## As1 Ni1 Sc2 in #38, (001) plane strained biaxially by -3%, remaining dimensions unchanged
PBEsol+DMFT results
Sommerfeld coefficient: 5.336 mJ/(mol K²)

## D022 MoNi3 in I4/mmm
PBEsol+DMFT results
Sommerfeld coefficient: 10.448 mJ/(mol K²)

## Fe1 Nb2 Ta3 (100) in #65, 9.0 Å thick
PBEsol+DMFT results
Sommerfeld coefficient: 22.818 mJ/(mol K²)

## Cr3 Cu1 Ir2 Zr6 in #65
PBEsol+DMFT results
Sommerfeld coefficient: 59.00 mJ/(mol K²)

## Al3 Co3 Pt2 in #166
PBEsol+DMFT results
Sommerfeld coefficient: 148.80 mJ/(mol K²)

## Ir1 Ru1 Sc2 in #225
PBEsol+DMFT results
Sommerfeld coefficient: 4.584 mJ/(mol K²)

## Co2 O1 in #58, cell parameters taken from Co$_2$N
PBEsol+DMFT results
Sommerfeld coefficient: 39.84 mJ/(mol K²)

## Co5 Ir2 in #166, +1.5% (0001) biaxial strain
PBEsol+DMFT results
Sommerfeld coefficient: 87.43 mJ/(mol K²)

## Ta1 Ti1 W2 in #123, (1,1) superlattice
PBEsol+DMFT results
Sommerfeld coefficient: 13.164 mJ/(mol K²)

## NbFe6Ge4Si2 in P6/mmm
PBEsol+DMFT results
Sommerfeld coefficient: 160.3 mJ/(mol K²)

## TiIrSi in Pnma, at 10 GPa
PBEsol+DMFT results
Sommerfeld coefficient: 6.513 mJ/(mol K²)

## Ag5 Ti1 in #123
PBEsol+DMFT results
Sommerfeld coefficient: 14.970 mJ/(mol K²)

## B4 Fe1 Mn3 in #6
PBEsol+DMFT results
Sommerfeld coefficient: 81.20 mJ/(mol K²)

## Cd1 Ni7 in #225, cell parameters taken from Ni$_7$Zn
PBEsol+DMFT results
Sommerfeld coefficient: 101.84 mJ/(mol K²)

## Ge2 V1 in #180, +1% (0001) biaxial strain
PBEsol+DMFT results
Sommerfeld coefficient: 8.088 mJ/(mol K²)

## Au1 In1 Ni2 in #123
PBEsol+DMFT results
Sommerfeld coefficient: 3.448 mJ/(mol K²)